alpha-quartz SiO2, Ge-for-Si substitution next to an O interstitial
functional: HSE06
total spin moment for q = +2: 2 μB
total spin moment for q = +1: 1 μB
total spin moment for q = 0: 0 μB

monoclinic ZrO2, Cl-for-O substitution next to a Hf-for-Zr substitution
functional: HSE06
remark: Cl_O–Hf_Zr(+3) has rearranged away from the named sites; the host may rearrange around Cl_O–Hf_Zr(+3)
total spin moment for q = +3: 0 μB

diamond cubic Si, substitutional C next to Co at an interstitial site
functional: HSE06
total spin moment for q = +1: 2 μB
total spin moment for q = 0: 1 μB